First-principles data

crystal, space group, functional, remark, net spin moment [μB/atom]
Li₃AlGeO₅, Cm, r2SCAN+rVV10, -, 0.00
Mg₅InGa, Ima2, DFT-r2SCAN, -, 0.00
BiTeCl, Pmmn, r2SCAN+rVV10, -, 0.00
MgRh₄SbAs₂, P4/mmm, DFT-PBE, -, 0.00
wurtzite MgS, P6₃mc, DFT-r2SCAN, -, 0.00
Au₂Sc₅F₂₁, P1̄, r2SCAN+rVV10, -, 0.00
Ca₂SnAsBr₅, P3m1, r2SCAN+rVV10, -, 0.00
TbRu₂P₂, I4/mmm, DFT-r2SCAN, 4f moments left out, 0.00